{"formula": "Cd5S3Te2", "sg": "I-4m2, No. 119", "xc": "HSE06", "cell volume [Å³]": 582.1, "number of formula units Z": 2, "volume per atom [Å³]": 29.10}
{"formula": "GeO3Pb", "sg": "Cm, No. 8", "xc": "SevenNet-l3i5 (machine-learned potential)", "cell volume [Å³]": 322.0, "number of formula units Z": 4}
{"formula": "InNaSe2", "sg": "R-3m, No. 166", "xc": "r2SCAN+rVV10", "unit-cell volume (hexagonal axes, 12 atoms) [Å³]": 283.9}
{"formula": "WTe2", "sg": "Pa-3", "xc": "AM05", "unit cell volume [Å³]": 287.1, "number of formula units Z": 4}
{"formula": "N2SrZr", "sg": "R-3m, No. 166", "xc": "PBEsol", "unit cell volume (hexagonal axes, 12 atoms) [Å³]": 171.5}
{"formula": "L12 Ni3Ti", "sg": "Pm-3m, No. 221", "xc": "PBEsol", "conventional cell volume (4 atoms) [Å³]": 44.99}
{"formula": "NpPd3", "sg": "P6_3/mmc, No. 194", "xc": "PBEsol", "unit-cell volume (Z = 4) [Å³]": 270.4, "volume per atom [Å³]": 16.90}
{"formula": "Mo2N", "sg": "P6_3/mmc, No. 194", "xc": "PET-OMat-S (machine-learned potential)", "unit cell volume [Å³]": 73.30, "number of formula units Z": 2}
{"formula": "CuORb", "sg": "I4/mmm, No. 139", "xc": "PBEsol", "cell volume V [Å³]": 512.0, "number of formula units Z": 8}
{"formula": "rock-salt HoN", "xc": "LAK", "volume of the unit cell [Å³]": 117.3, "number of atoms in the cell": 8, "volume per atom [Å³]": 14.66}
{"formula": "Pd2Ti3Zn2", "sg": "R-3m, No. 166", "xc": "r2SCAN", "cell volume (hexagonal axes) [Å³]": 315.4, "number of atoms in the cell": 21}
{"formula": "CuHfIn", "sg": "P6_3mc, No. 186", "xc": "optB88-vdW", "conventional cell volume (6 atoms) [Å³]": 113.1, "volume per atom [Å³]": 18.85}
{"formula": "BiSbTe2", "sg": "P3m1", "xc": "PBE+D3(BJ)", "unit cell volume [Å³]": 395.1, "number of formula units Z": 3, "volume per atom [Å³]": 32.93}
{"formula": "ZrSi5C6", "sg": "P3m1", "xc": "PBE", "unit cell volume (12 atoms) [Å³]": 137.3, "volume per atom [Å³]": 11.44}
{"formula": "SnGeC10", "sg": "P3m1", "xc": "PBEsol", "conventional cell volume [Å³]": 108.0, "number of formula units Z": 1}
{"formula": "O4SiZn2", "sg": "Pbam, No. 55", "xc": "MACE-MPA-0 (machine-learned potential)", "unit cell volume (14 atoms) [Å³]": 133.5}
{"formula": "Cu3O16P4V", "sg": "Pm, No. 6", "xc": "r2SCAN", "unit cell volume (24 atoms) [Å³]": 266.4}
{"formula": "K2RuSe2", "sg": "Immm, No. 71", "xc": "r2SCAN", "unit-cell volume [Å³]": 278.4, "number of atoms in the cell": 10, "volume per atom [Å³]": 27.84}
{"formula": "AgInO8S2", "sg": "C2/m, No. 12", "xc": "MACE-MPA-0 (machine-learned potential)", "unit cell volume [Å³]": 352.0, "number of atoms in the cell": 24}
{"formula": "Mn2SiO6", "sg": "Pnnm", "xc": "HSE06", "unit cell volume [Å³]": 155.5, "number of atoms in the cell": 18}
{"formula": "Ni2O5Pb3", "sg": "Cmmm, No. 65", "xc": "r2SCAN", "unit cell volume (Z = 2) [Å³]": 291.6}
{"formula": "t-HfO2", "xc": "PBEsol", "unit cell volume [Å³]": 65.37, "number of formula units Z": 2}
{"formula": "Cl2Mn", "sg": "I-42d, No. 122", "xc": "PBE+U", "conventional cell volume [Å³]": 407.2, "number of atoms in the cell": 12}
{"formula": "CuInNi", "sg": "I4mm, No. 107", "xc": "BLYP", "unit cell volume (Z = 2) [Å³]": 93.72}
{"formula": "W5Mo", "sg": "P4/mmm", "xc": "PET-OMAD-S (machine-learned potential)", "volume of the unit cell (Z = 1) [Å³]": 93.85}
{"formula": "GeSiV", "sg": "P3_212, No. 153", "xc": "r2SCAN", "cell volume V (9 atoms) [Å³]": 121.0}
{"formula": "ilmenite BiNaO3", "sg": "R-3, No. 148", "xc": "r2SCAN", "unit cell volume (hexagonal axes) [Å³]": 432.0, "number of atoms in the cell": 30, "volume per atom [Å³]": 14.40}
{"formula": "ClTl", "sg": "Cmcm, No. 63", "xc": "rev-vdW-DF2", "unit cell volume [Å³]": 241.4, "number of formula units Z": 4}
{"formula": "Mg2HgGe", "sg": "Fm-3m", "xc": "LDA", "conventional cell volume (Z = 4) [Å³]": 304.7}
{"formula": "CuSnY", "sg": "P6_3mc, No. 186", "xc": "LDA", "cell volume V (Z = 2) [Å³]": 121.1, "volume per atom [Å³]": 20.19}
{"formula": "Ga2AlSb3", "sg": "I-4m2", "xc": "PBEsol", "unit cell volume (12 atoms) [Å³]": 350.2}
{"formula": "Ru4LiGaGe2", "sg": "P4/mmm", "xc": "vdW-DF3-opt2", "unit cell volume [Å³]": 105.4, "number of formula units Z": 1}